Calculated properties

Calculations on Pt2CuAl (P4/mmm) with DFT-r2SCAN yield a unit cell volume (Z = 1) of 55.00 Å³.
Calculations on Na2GeS3 (Cmc21) with rSCAN yield a unit cell volume (Z = 4) of 598.8 Å³ and a volume per atom of 24.95 Å³.
With DFT-r2SCAN, we obtain for MgBe2As2 (P-3m1) a unit cell volume (Z = 1) of 79.36 Å³.
Calculations on Mg3ZnInSbTe4 (Cm) with DFT-HSE06 yield a unit cell volume (20 atoms) of 664.4 Å³.
With DFT-r2SCAN, we obtain for Sr2Ir4CuSb3 (P-4m2) (remark: doubtful) a unit cell volume (10 atoms) of 209.2 Å³.
With DFT-r2SCAN, we obtain for Ba2ScN4 (I4/mmm) a unit cell volume of 251.7 Å³ and a number of formula units Z of 2.
With DFT-PBEsol, we obtain for CaCoNiSiGe (P4mm) a unit cell volume (20 atoms) of 305.1 Å³.
Calculations on Ba5PbS6 (C2/m) with r2SCAN+rVV10 yield a unit cell volume of 756.7 Å³ and a number of atoms in the cell of 24.
With DFT-PBE, we obtain for GeSi7C8 (P3m1) a unit cell volume of 171.2 Å³ and a number of atoms in the cell of 16.
With SevenNet-l3i5 (machine-learned potential), we obtain for gallium monoselenide (Fm-3m) a unit cell volume of 171.2 Å³ and a number of formula units Z of 4.
Calculations on h-boron nitride with r2SCAN+rVV10 yield a unit cell volume of 35.32 Å³ and a number of atoms in the cell of 4.
Calculations on Mg2SeTe (P4/mmm) with rMS-RPBEl yield a unit cell volume of 96.30 Å³, a number of formula units Z of 1 and a volume per atom of 24.08 Å³.
With r2SCAN+rVV10, we obtain for BAsH4 (Amm2) a unit cell volume of 129.4 Å³, a number of atoms in the cell of 12 and a volume per atom of 10.78 Å³.
With EAM (force field), we obtain for CoPtPdNi (Pmmm) a unit cell volume (4 atoms) of 51.46 Å³.
Calculations on CaNi4As2 (R-3m) with DFT-r2SCAN yield a unit cell volume (hexagonal axes, Z = 3) of 307.4 Å³.
With PBEsol+D3(BJ), we obtain for In3Al2As5 (I-4m2) a unit cell volume (20 atoms) of 504.4 Å³.
With DFT-r2SCAN, we obtain for LiVF4 (P21/c) a unit cell volume of 129.8 Å³ and a number of atoms in the cell of 12.
Calculations on CdGa2GeAs4 (I-42m) with r2SCAN+rVV10 yield a unit cell volume (Z = 2) of 378.9 Å³.
Calculations on In2AlP3 (P3m1) with DFT-r2SCAN yield a unit cell volume of 143.4 Å³ and a number of atoms in the cell of 6.
Calculations on RbRhF3 (Pm-3m) with DFT-r2SCAN yield a unit cell volume (5 atoms) of 76.55 Å³ and a volume per atom of 15.31 Å³.
With MACE-MPA-0+D3(BJ) (machine-learned potential), we obtain for 4H-SiC (P63mc) a unit cell volume (Z = 4) of 82.92 Å³.
Calculations on C10H6In2F4N4 (C2/m) with r2SCAN+D3(BJ) yield a unit cell volume (52 atoms) of 636.8 Å³.
With DFT-r2SCAN, we obtain for K3RbTl4S4 (P3m1) a unit cell volume of 391.8 Å³ and a number of formula units Z of 1.
With MACE-MPA-0 (machine-learned potential), we obtain for fluorite-type plumbic oxide a unit cell volume (Z = 4) of 154.1 Å³.